DFT results

## P-3m1 MgBr2(0001) on Fd-3m Si(111)
r²SCAN+rVV10 results
shortest interatomic distance across the interface: 3.76 Å

## BaAu₂GeS₄ [I222]
DD-r²SCANH with spin-orbit coupling results
calculated band gap Eg: 2.04 eV